Computed values

* W5Mo3 (P4/mmm): PBEsol unit cell volume (8 atoms) 124.4 Å³
* GaIn₃N₄ (#31): HSE03 unit cell volume (16 atoms) 229.7 Å³, volume per atom 14.36 Å³
* Cs2Pb2I2Cl3Br (Amm2): BEEF-vdW volume of the unit cell 856.7 Å³, number of formula units Z 2
* SnSi₃ (#42): optB88-vdW cell volume V (16 atoms) 413.1 Å³, volume per atom 25.82 Å³
* gallium monoarsenide: WC volume of the conventional unit cell (Z = 4) 184.3 Å³
* Ca₂HgCuP₂ (#187): PET-MAD-S 1.6 (machine-learned potential) unit cell volume (Z = 1) 124.3 Å³, volume per atom 20.72 Å³
* Be₂Zn₄S₂TeSe₃ (#5): PET-MAD-S 1.6 (machine-learned potential) volume of the unit cell 493.5 Å³, number of formula units Z 2
* La₄Sb₂S₃ (#164): optB88-vdW conventional cell volume 290.2 Å³, number of formula units Z 1
* ZnS2 (Pa-3): r2SCAN unit cell volume (Z = 4) 210.7 Å³
* Zn₄Se₃Te (#156): PBEsol unit cell volume 189.5 Å³, number of atoms in the cell 8, volume per atom 23.69 Å³
* AuHg₂BSe₄ (#82): TM unit-cell volume (Z = 2) 377.9 Å³
* Sb₄SeS (#164): rVV10 unit cell volume 348.5 Å³, number of formula units Z 2
* monticellite (CaMgSiO4) (Pnma): r2SCAN unit cell volume 339.9 Å³, number of atoms in the cell 28
* LuBiAl₂O₆ (#146): PBE unit cell volume (hexagonal axes) 326.2 Å³, number of formula units Z 3
* NaScTe₂ (#166): r2SCAN+rVV10 volume of the unit cell (hexagonal axes) 341.2 Å³, number of atoms in the cell 12
* K₂CdGeSe₄ (#82): SevenNet-0+D3(BJ) (machine-learned potential) cell volume V 469.0 Å³, number of atoms in the cell 16
* Ti₇Cr (#139): HSE06 unit cell volume (Z = 2) 261.0 Å³
* beryllium diboride (#216): r2SCAN volume of the conventional unit cell 79.92 Å³, number of formula units Z 4
* tetragonal CHN: optB86b-vdW unit cell volume (Z = 2) 76.48 Å³
* Mg₆GeO₈ (#225): rigid-ion Morse (force field) unit-cell volume (Z = 4) 608.9 Å³
* Cs₂KSnOF₅ (#107): PBEsol conventional cell volume (20 atoms) 389.6 Å³
* TiNiGe half-Heusler: PBEsol volume of the conventional unit cell 174.8 Å³, number of formula units Z 4
* In6Al3GaP10 (C2): r2SCAN unit cell volume (40 atoms) 938.8 Å³, volume per atom 23.47 Å³
* AuCuFe2O4 (P-6m2): SCAN+rVV10 cell volume V (8 atoms) 92.90 Å³, volume per atom 11.61 Å³